Calculated properties

SrSn (010) grown on WSe₂ (0001); r2SCAN+rVV10 (remark: this method failed a lab check: work of separation); work of separation W_sep: 0.64 J/m^2
a-As₅₀Te₄₀Se₁₀; r2SCAN with HSE06's shift (remark: a learned potential made the glass); RI at 1550 nm: 4.167
BaPd2Ga (R-3m); LDA; calculated bandgap energy: 0.0 eV
hexagonal La₃NiAl₅ (P6̄2m); r2SCAN; Bader partial charge averaged over La sites: 1.19 e; Bader partial charge averaged over Ni sites: -1.35 e; Bader partial charge averaged over Al sites: -0.45 e
orthorhombic Zr₃Rh₂CuSn₃ (Imm2); r2SCAN; mean E_vac for a set of vacancies: 2.46 eV
CaSc2O3 (Immm); r2SCAN; formation energy per atom: -3.1 eV per atom
Co3InSnS2 (R-3m), As on S's site; r2SCAN with HSE06 band edges; (0/1-) CTL above the VBM: 0.01 eV; (0/1-) CTL below the CBM: 0.71 eV
wurtzite gallium nitride (P6₃mc), C_{N}-Mn_{Ga} complex; HSE06; binding energy of the complex (energy released on pairing) for C_{N}⁰ + Mn_{Ga}¹⁺ -> (C_{N}–Mn_{Ga})¹⁺: 1.70 eV; binding energy of the complex (energy released on pairing) for C_{N}¹⁻ + Mn_{Ga}¹⁺ -> (C_{N}–Mn_{Ga})⁰: 1.27 eV; binding energy of the complex (energy released on pairing) for C_{N}¹⁻ + Mn_{Ga}⁰ -> (C_{N}–Mn_{Ga})¹⁻: 0.48 eV; binding energy of the complex (energy released on pairing) for C_{N}¹⁻ + Mn_{Ga}¹⁻ -> (C_{N}–Mn_{Ga})²⁻: -0.96 eV
tetragonal SrIrGe₃ (I4mm), uniaxial [110] strain of +1.5%, laterally clamped; PBEsol; calculated bandgap energy: 0.0 eV
hexagonal BaMo₆Te₃S₃ (P6̄); r2SCAN+rVV10; electric field gradient V_zz at S: -2.52 ×10²¹ V/m²; S NQCC (absolute value): 4.23 MHz; highest zero-field quadrupole resonance frequency of the S nuclei: 2.20 MHz
orthorhombic Rh₃SbTe₅ (P2₁2₁2₁); r2SCAN+rVV10; net magnetization: 0.0 Bohr magnetons per atom
monoclinic WTiTa₂O₈ (Cm); PBEsol; V/N: 13 Å^3/atom
NiGe (011) grown on Cu (110), fit 3; r2SCAN+rVV10; work of separation W_sep: 2.87 J/m^2; closest atomic contact across the interface: 2.30 Å; work function of NiGe minus that of Cu: 0.253 eV
SrLaGa2 (Amm2); r2SCAN; elastic stiffness constant C44: 21.0 GPa; elastic stiffness constant C55: 25.3 GPa; elastic stiffness constant C66: 41.5 GPa
tetragonal Ca₂HfSe₄ (I4/mmm); PET-MAD-S 1.6 (machine-learned potential); lowest optical phonon frequency at Γ (imaginary shown as negative): -76.17 cm-1
CaCu2O3 (Pmmn), -0.5% biaxial strain in the (001) plane; PBEsol; calculated bandgap energy: 0.0 eV